DFT results

[r2SCANh] Ge2WO6 [Cc]: unit cell volume (36 atoms) = 439.2 Å³, volume per atom = 12.20 Å³
[BEEF-vdW] InAl4P4Sb [R3m]: conventional cell volume (hexagonal axes) = 711.1 Å³, number of atoms in the cell = 30
[r²SCAN] CuRbO [I4/mmm]: cell volume V = 523.0 Å³, number of formula units Z = 8
[r²SCAN] Zn2GeO4 [R-3]: cell volume (hexagonal axes, 126 atoms) = 1681 Å³, volume per atom = 13.34 Å³
[r²SCAN] AgCeSb2 [P4/nmm]: cell volume (8 atoms) = 208.6 Å³, volume per atom = 26.07 Å³
[r²SCAN] TbFeSi [P4/nmm]: unit cell volume = 109.3 Å³, number of formula units Z = 2, volume per atom = 18.22 Å³
[r²SCAN] MnScSi [P4/nmm]: conventional cell volume = 100.3 Å³, number of atoms in the cell = 6
[GFN1-xTB (tight binding)] boron monoarsenide [P63/mmc]: unit-cell volume (Z = 2) = 68.65 Å³
[r2SCAN+rVV10] Na6MgZr3Si2O24P4 [P1]: unit cell volume = 513.6 Å³, number of atoms in the cell = 40, volume per atom = 12.84 Å³
[PET-OMAD-S (machine-learned potential)] Sn3Zr3N8 [P-6]: cell volume = 235.5 Å³, number of atoms in the cell = 14, volume per atom = 16.82 Å³
[r²SCAN] VHfC [Pmn21]: unit cell volume = 80.67 Å³, number of atoms in the cell = 6
[r²SCAN] MgKCsTe2 [P-4m2]: volume of the conventional unit cell = 209.4 Å³, number of atoms in the cell = 5
[r²SCAN] Al6Ni6Pt2RuCo [Imm2]: volume of the unit cell = 391.2 Å³, number of formula units Z = 2
[GGA-PBE] Ga4P3N [P-43m]: volume of the unit cell (8 atoms) = 146.4 Å³
[r²SCAN] W3Mg2Cs2O12 [P213]: volume of the unit cell = 1300 Å³, number of atoms in the cell = 76, volume per atom = 17.10 Å³
[r²SCAN] Ag2RaO4 [I41/a]: unit cell volume = 442.7 Å³, number of atoms in the cell = 28